When Cs2PdAuO4 (cesium palladium gold oxide) (#38) is calculated with r²SCAN, the energy above the convex hull is 27 meV per atom, the cohesive energy (E_coh) is 3.45 eV atom⁻¹, the mass density is 5.38 g/cm³ and the spin-orbit-corrected formation energy per atom is -0.933 eV atom⁻¹.

We ran r²SCAN on Na4BiIn3O8 (sodium bismuth indium oxide) (#166) and found that its energy above the convex hull is 49 meV per atom, its cohesive energy (E_coh) is 4.01 eV atom⁻¹, its mass density is 6.15 g/cm³ and its spin-orbit-corrected formation energy per atom is -1.699 eV atom⁻¹.

We ran r²SCAN on Tl2NpTa3O12 (R-3m) and found that its energy above the convex hull is 70 meV per atom, its cohesive energy (E_coh) is 6.30 eV atom⁻¹, its mass density is 7.76 g/cm³ and its spin-orbit-corrected formation energy per atom is -2.607 eV atom⁻¹.

We ran r²SCAN on K5MnH8 (potassium manganese hydride) (#65) and found that its energy above the convex hull is 57 meV per atom, its cohesive energy (E_coh) is 2.06 eV atom⁻¹ and its mass density is 1.50 g/cm³.

We ran r²SCAN on B4Ba2S13Sr5 (#15) and found that its energy above the convex hull is 0.0 meV per atom, its cohesive energy (E_coh) is 4.88 eV atom⁻¹ and its mass density is 3.39 g/cm³.

When NaCuHfSe3 (sodium copper hafnium selenide) (#62) is calculated with r²SCAN, the energy above the convex hull is 0.0 meV per atom, the cohesive energy (E_coh) is 4.38 eV atom⁻¹, the mass density is 6.24 g/cm³ and the spin-orbit-corrected formation energy per atom is -1.228 eV atom⁻¹.

We ran r²SCAN+U on CoFeP4O12 (C2/c) and found that its energy above the convex hull is 0.0 meV per atom and its mass density is 3.30 g/cm³.

When C9H24Cl2N2O (#2) is calculated with r²SCAN+rVV10, the energy above the convex hull is 89 meV per atom, the cohesive energy (E_coh) is 4.03 eV atom⁻¹ and the mass density is 1.23 g/cm³.

We ran r²SCAN on MgTiRhIn intermetallic (#216) and found that its energy above the convex hull is 74 meV per atom, its cohesive energy (E_coh) is 4.01 eV atom⁻¹ and its mass density is 7.25 g/cm³.

We ran r²SCAN+rVV10 on Rb2SiTe3 (#2) and found that its energy above the convex hull is 8 meV per atom, its cohesive energy (E_coh) is 3.12 eV atom⁻¹, its mass density is 4.02 g/cm³ and its spin-orbit-corrected formation energy per atom is -0.788 eV atom⁻¹.

When At6Li5Na (#12) is calculated with r²SCAN+rVV10, the energy above the convex hull is 5 meV per atom, the mass density is 6.00 g/cm³ and the spin-orbit-corrected formation energy per atom is -1.044 eV atom⁻¹.

We ran r²SCAN+rVV10 on CsTl3Br6 (cesium thallium bromide) (#14) and found that its energy above the convex hull is 47 meV per atom, its cohesive energy (E_coh) is 2.69 eV atom⁻¹, its mass density is 5.59 g/cm³ and its spin-orbit-corrected formation energy per atom is -0.978 eV atom⁻¹.

We ran r²SCAN+U on EuNiF5 (europium nickel fluoride) (#15) and found that its energy above the convex hull is 68 meV per atom and its mass density is 4.91 g/cm³.

We ran r²SCAN+rVV10 on Rb2AgPbBr5 (rubidium silver lead bromide) (#36) and found that its energy above the convex hull is 5 meV per atom, its cohesive energy (E_coh) is 3.05 eV atom⁻¹, its mass density is 4.91 g/cm³ and its spin-orbit-corrected formation energy per atom is -1.314 eV atom⁻¹.

When InSnTe3 (indium tin telluride) (#162) is calculated with r²SCAN+rVV10, the energy above the convex hull is 65 meV per atom, the cohesive energy (E_coh) is 2.99 eV atom⁻¹, the mass density is 5.94 g/cm³ and the spin-orbit-corrected formation energy per atom is -0.261 eV atom⁻¹.

We ran r²SCAN on Ba(N3)Cl (P21/m) and found that its energy above the convex hull is 20 meV per atom, its cohesive energy (E_coh) is 4.62 eV atom⁻¹ and its mass density is 3.67 g/cm³.

We ran r²SCAN+U+rVV10 on Rb3HgMn2Br9 (rubidium mercury manganese bromide) (#164) and found that its energy above the convex hull is 38 meV per atom, its mass density is 4.54 g/cm³ and its spin-orbit-corrected formation energy per atom is -1.399 eV atom⁻¹.

When Am3BrO4 (#63) is calculated with r²SCAN, the energy above the convex hull is 0.0 meV per atom, the cohesive energy (E_coh) is 5.49 eV atom⁻¹, the mass density is 9.60 g/cm³ and the spin-orbit-corrected formation energy per atom is -3.097 eV atom⁻¹.

We ran r²SCAN on Ba3Y2O5Br2 (I4/mmm) and found that its energy above the convex hull is 10 meV per atom, its cohesive energy (E_coh) is 5.82 eV atom⁻¹ and its mass density is 5.40 g/cm³.

We ran r²SCAN on CsMn4As3 (cesium manganese arsenide) (#123) and found that its energy above the convex hull is 0.0 meV per atom, its cohesive energy (E_coh) is 3.36 eV atom⁻¹ and its mass density is 5.04 g/cm³.

When Sr2Cr3O8 (strontium chromium oxide) (#2) is calculated with r²SCAN+U, the energy above the convex hull is 85 meV per atom and the mass density is 4.62 g/cm³.

We ran r²SCAN+rVV10 on C8H7NO6 (#11) and found that its energy above the convex hull is 172 meV per atom, its cohesive energy (E_coh) is 5.14 eV atom⁻¹ and its mass density is 1.74 g/cm³.

We ran r²SCAN+rVV10 on LaI4 (lanthanum iodide) (#2) and found that its energy above the convex hull is 32 meV per atom, its cohesive energy (E_coh) is 3.39 eV atom⁻¹, its mass density is 5.00 g/cm³ and its spin-orbit-corrected formation energy per atom is -1.373 eV atom⁻¹.

We ran r²SCAN+rVV10 on Ba2Po2S2Si (#11) and found that its energy above the convex hull is 0.0 meV per atom, its cohesive energy (E_coh) is 4.40 eV atom⁻¹, its mass density is 5.75 g/cm³ and its spin-orbit-corrected formation energy per atom is -1.449 eV atom⁻¹.

We ran r²SCAN+rVV10 on RbMnUTe3 (rubidium manganese uranium telluride) (#11) and found that its energy above the convex hull is 11 meV per atom, its cohesive energy (E_coh) is 4.00 eV atom⁻¹ and its mass density is 5.73 g/cm³.

When K2Tl3AgBr6 (potassium thallium silver bromide) (#12) is calculated with r²SCAN+rVV10, the energy above the convex hull is 40 meV per atom, the cohesive energy (E_coh) is 2.92 eV atom⁻¹, the mass density is 5.37 g/cm³ and the spin-orbit-corrected formation energy per atom is -1.132 eV atom⁻¹.

When InPuO4 (indium plutonium oxide) (#65) is calculated with r²SCAN+U, the energy above the convex hull is 93 meV per atom and the mass density is 8.54 g/cm³.

We ran r²SCAN+rVV10 on CsSbSe4Sr (#11) and found that its energy above the convex hull is 21 meV per atom, its cohesive energy (E_coh) is 3.49 eV atom⁻¹, its mass density is 4.51 g/cm³ and its spin-orbit-corrected formation energy per atom is -1.156 eV atom⁻¹.

We ran r²SCAN+rVV10 on O6Sb2U (#12) and found that its energy above the convex hull is 7 meV per atom, its cohesive energy (E_coh) is 5.47 eV atom⁻¹, its mass density is 7.26 g/cm³ and its spin-orbit-corrected formation energy per atom is -2.292 eV atom⁻¹.

When Mg2ZrO4 (magnesium zirconium oxide) (#12) is calculated with r²SCAN, the energy above the convex hull is 97 meV per atom, the cohesive energy (E_coh) is 6.13 eV atom⁻¹ and the mass density is 3.75 g/cm³.

When Fe3O16P4V (#6) is calculated with r²SCAN+U, the energy above the convex hull is 12 meV per atom and the mass density is 3.59 g/cm³.

When CsYCuCl5 (cesium yttrium copper chloride) (#15) is calculated with r²SCAN+rVV10, the energy above the convex hull is 67 meV per atom, the cohesive energy (E_coh) is 4.06 eV atom⁻¹ and the mass density is 3.23 g/cm³.